Compound  Space group  Functional  Remark  Result
Ba2B10O17  P-1  HSEsol  it relaxed far from the starting structure  calculated Eg 7.5 eV
Fe5Si2B  I4/mcm  r²SCAN  -  volume 10 A^3/atom